Simulation summary

[r2SCAN] Ni-W-B-P glass (35 at.% W, 15 at.% B and 8 at.% P, balance Ni) (remark: a learned potential made the glass): mass density (ρ) = 13.0 g/cm3
[r²SCAN+rVV10 with HSE06 band edges] BaTb2S4 [Pnma], H_i (remark: 4f levels left out): (+/-) charge transition level above the VBM = 1.87 eV, (+/-) charge transition level below the CBM = 0.71 eV
[HSE06] NaLiBe2Sb2 [P-3m1], +3.6% uniaxial strain along [11-20], other dimensions held (remark: without LO-TO splitting): top zone-centre optical mode = 484 cm⁻¹
[r2SCAN] SmIrIn2 [Cmcm], (010) surface plane (remark: on (010), with the saddle 0.47 eV below the gas): ΔE‡_diss from H2O(g) (r²SCAN) = 0.00 eV
[r2SCAN] SrTcO3 [Imma]: conduction-band effective mass along b = 0.33 m0, electron effective mass along [001] = 0.78 m0, me*[100] = 0.80 m0
[HSE06] CsKF3 [P21/m]: calculated band gap = 3.2 eV
[r²SCAN+rVV10] BaAgScTe3 [Cmcm]: bulk modulus K = 43 GPa
[r2SCAN] MnFeAs4 [P2/m]: principal component of the electric field gradient at the manganese site = -3.89 ×10²¹ V/m², quadrupole asymmetry parameter for manganese = 0.22, unsigned quadrupole coupling constant (QCC) of Mn = 31.1 MHz, highest Mn NQR frequency = 9.23 MHz, principal component of the electric field gradient at the iron site = -7.54 ×10²¹ V/m², quadrupole asymmetry parameter for iron = 0.94
[r2SCAN] CaLa2Ag9 [R-3m]: hyperbolic bandwidth = 0.00 eV, mean imaginary dielectric constant ε₂ due to interband transitions at wavelengths of 800 to 2500 nm = 51
[r²SCAN+U, scaled to measurement] Rb2ZnAlF7 [Imma]: Mn²⁺ luminescence energy from r2SCAN+U = 2.30 eV
[r2SCAN] Ni6GaAs [P4/mmm], (111) surface: surface energy γ = 1.9 J/m2
[r²SCAN+rVV10 with HSE06 band edges] F-43m CdTe(110) on a R-3c Al2O3(01-12) substrate: ΔEv (CdTe relative to Al2O3) = 3.09 eV, ΔEc (CdTe relative to Al2O3) = -3.81 eV
[HSE06] TaVO5 [P21/c], n-type conduction: S (900 K, doping 1e+18 cm⁻³) = -625 uV/K, S (900 K, doping 1e+19 cm⁻³) = -427 uV/K, S (900 K, doping 1e+20 cm⁻³) = -236 uV/K, S (900 K, doping 1e+21 cm⁻³) = -73 uV/K
[r2SCAN] ordered Ta0.5Nb0.5SiSb [P4mm]: 5s orbital population per Sb atom (occupied states) = 1.5, centroid of the occupied Sb 5s PDOS (EF = 0) = -10.16 eV, 5p orbital population per Sb atom (occupied states) = 3.3, centroid of the occupied Sb 5p PDOS (EF = 0) = -3.94 eV
[r²SCAN+rVV10 shifted to the HSE06 gap] C3H6K2N10O4 [P-1]: long-wavelength refractive index = 1.73, high-frequency relative permittivity = 3.01, refractive index at 589 nm = 1.78, long-wavelength Δn = 0.453, birefringence value (Δn) at λ = 589 nm = 0.504, Abbe number = 23
[HSE06] CoNi2Ag3Sn6 [Pm], lattice parameters set to CoNi2Ag3Al6 values: calculated band gap = 0.0 eV
[r2SCAN] ordered Mg0.2Hg0.8Se0.2Te0.8 [Imm2]: formation energy per atom = -0.4 eV atom⁻¹
[r²SCAN+rVV10] Na3IBr2 [Immm]: conduction-band effective mass along b = 0.31 m0, electron effective mass along [001] = 0.31 m0, me*[100] = 0.32 m0
[r²SCAN+rVV10 with HSE06 band edges] α-V2O5, Cl_O, 4e site (0.25, 0.1, 0.49) (remark: further charges may be stable): zero-phonon energy for hole capture at a centre of charge 0 = 2.75 eV, lattice relaxation energy for hole capture by the 0 charge state = 0.50 eV, average phonon energy for hole capture in charge state 0 = 89 meV, HR factor S, lower limit (h⁺ capture, charge state 0) = 5.6, crossing-point barrier for nonradiative multiphonon hole capture by the center in charge state 0 = 2.57 eV, luminescence band maximum for radiative capture of a hole by the defect with charge 0 = 2.26 eV
[r2SCAN] YHf2Ga2 [P4/mbm]: density of states at the Fermi energy = 0.74 per eV per atom
[r²SCAN+U] Mn3Nb6O11 [P-3m1], evaluated at temperature T = 300 K: third-order force as a percentage of the second-order force for classical thermal displacements = 14, four-phonon scattering as a percentage of all scattering of heat-carrying phonons = 3, tunnelling contribution as a percentage of thermal conductivity = 2
[r²SCAN + SOC] B4C [Cm]: Eg (r2SCAN+SOC) = 3.22 eV [experimental value: B4C (icosahedral, R-3m): band gap 2.0 eV]
[r2SCAN] Hf4Zr2Ga3N3 [C2/c]: density of states at the Fermi level with spin-orbit coupling = 0.32 per eV per atom
[r²SCAN+rVV10 with HSE06 band edges] SbAs3Se6 [P21/m], H_i, at the defect's most favorable μ limit: defect formation energy of the +1 charge state for EF at the valence band edge = 0.65 eV, defect formation energy of the -1 charge state for EF at the valence band edge = 2.06 eV
[r²SCAN with HSE06 band edges] CaAl2SiO6 [Cc], Mg on Al's site, site 4a at 0.01 0.41 0.52, in the growth that favours it most: defect formation energy with EF halfway between the VBM and CBM = -0.22 eV
[r2SCAN] Sc2RuIn [P4/mmm], P = 1.5 GPa: mean density of states in a window of roughly ±0.2 eV centred on EF = 0.312 states/eV per atom, mean Fermi speed = 6.058 10⁵ m/s
[r2SCAN] TmPdGa2 [Cmcm]: 4p orbital population per Ga atom (occupied states) = 2.3, centroid of the occupied Ga 4p PDOS (EF = 0) = -3.02 eV
[r2SCAN] Tb3Pt2Ga9 [Immm]: free-carrier plasma energy without interband screening = 4.03 eV, minimum principal-axis bare plasma energy ħω_p,min = 2.78 eV, lowest volume plasmon energy Ep = 14.79 eV, opaque-surface solar absorptance α_sol = 42 %, visible light transmission (VLT) through a 10 nm film = 18 %, hyperbolic bandwidth = 0.00 eV
[r2SCAN] Ti4BN3 [Pm-3m]: lowest zone-center optical phonon frequency (negative if imaginary) = 271.6 cm⁻¹
[r2SCAN] LiFe3Co3P4 [P-6m2]: maximum local magnetic moment = 2.17 Bohr magnetons, magnetic polarization J = 0.00 T, abs(P(EF)) = 0.00 %, energy gain of the FM state over the most stable alternative spin configuration = -86 meV per magnetic atom
[r2SCAN] Li3Al2RhO6 [C2/m]: principal component of the electric field gradient at the aluminum site = 0.44 ×10²¹ V/m², quadrupole asymmetry parameter for aluminum = 0.34, unsigned quadrupole coupling constant (QCC) of Al = 1.56 MHz, highest Al NQR frequency = 0.457 MHz, principal component of the electric field gradient at the rhodium site = -3.09 ×10²¹ V/m², quadrupole asymmetry parameter for rhodium = 0.19
[r2SCAN] ordered CsHg0.5Zn1.5F6 [C2/m]: average Bader charge of Cs = 0.95 e, average Bader charge of Hg = 1.60 e, average Bader charge of Zn = 1.63 e, average Bader charge of F = -0.70 e